At the r2SCAN level, Al1 Ca2 Ni3 Si4 [P-4m2, #115] shows a unit-cell volume of 155.8 Å³ and a number of formula units Z of 1.
At the HSE06 level, C2 Ge2 Ta3 Ti1 [P3m1, #156] shows a unit-cell volume of 110.7 Å³ and a number of atoms in the cell of 8.
At the r²SCAN+U level, Np1 O6 Ra2 Sr1 [P21/c, #14] shows a unit-cell volume (Z = 2) of 356.4 Å³.
At the MACE-MPA-0 (machine-learned potential) level, alpha-Ti [P63/mmc] shows a unit-cell volume (2 atoms) of 34.55 Å³ and a volume per atom of 17.28 Å³.
At the MACE-MPA-0 (a learned potential that was trained on PBE), at its own relaxed structure and not DFT's level, thorium(IV) oxide (ThO2) [Fm-3m, #225] shows a unit-cell volume (12 atoms) of 176.9 Å³.
According to MACE-MPA-0 (machine-learned potential), zirconium monosulfide (ZrS) [P-62m, #189] has a unit-cell volume (6 atoms) of 119.2 Å³.
At the PBEsol level, Ag1 Dy1 La2 [I4/mmm, #139] shows a unit-cell volume (Z = 4) of 465.9 Å³.
According to r2SCAN, Zn3InScO6 [R3m] has a unit-cell volume (hexagonal axes) of 409.0 Å³ and a number of formula units Z of 3.
According to r²SCAN+rVV10, Cl2 Cu2 I1 Tl1 [P21/m, #11] has a unit-cell volume of 293.9 Å³ and a number of atoms in the cell of 12.
At the r2SCAN level, alpha-tellurium(IV) oxide shows a unit-cell volume (12 atoms) of 180.7 Å³.
According to r2SCAN, Pd1 Ti3 Zn6 [P21/m, #11] has a unit-cell volume (20 atoms) of 296.6 Å³.
At the r2SCAN level, ordered In0.75Ga0.25N [P-4m2, #115] shows a unit-cell volume of 115.6 Å³, a number of atoms in the cell of 8 and a volume per atom of 14.45 Å³.
At the LDA level, C1 Te1 Zn3 [Pmmm, #47] shows a unit-cell volume of 81.81 Å³ and a number of atoms in the cell of 5.
At the PBEsol level, Au5 Ta1 [P-62m, #189] shows a unit-cell volume (6 atoms) of 101.5 Å³.
At the HSE06 level, Ba2 Sn1 Te3 [C2/c, #15] shows a unit-cell volume of 977.6 Å³ and a number of atoms in the cell of 24.
According to r2SCAN, C3 Hf4 N1 [Pm-3m, #221] has a unit-cell volume (8 atoms) of 98.08 Å³.
At the BLYP level, Cu1 Pd1 Sr1 Zn1 [R3m, #160] shows a unit-cell volume (hexagonal axes) of 278.1 Å³, a number of atoms in the cell of 12 and a volume per atom of 23.18 Å³.
At the HSE06+D3(BJ) level, vanadium(IV) oxide (VO2) [P63/mmc, #194] shows a unit-cell volume (Z = 2) of 59.77 Å³.
At the SevenNet-l3i5 (machine-learned potential) level, Al4 Co1 Ir2 Rh1 [P4/mmm, #123] shows a unit-cell volume (Z = 1) of 106.0 Å³.
At the optB88-vdW level, C1 Hf1 N1 Zr1 [P4mm, #99] shows a unit-cell volume (8 atoms) of 99.54 Å³ and a volume per atom of 12.44 Å³.
According to vdW-DF2, Cd1 Sc4 Zr1 [P4/mmm, #123] has a unit-cell volume (6 atoms) of 145.8 Å³.
According to PBE, Na6CTe [P-6m2] has a unit-cell volume (8 atoms) of 208.0 Å³.
According to PBEsol, yttrium monoselenide (YSe) [Immm, #71] has a unit-cell volume of 92.10 Å³ and a number of formula units Z of 2.
At the r2SCAN level, Cd6Se5Te [P3m1] shows a unit-cell volume of 358.5 Å³ and a number of atoms in the cell of 12.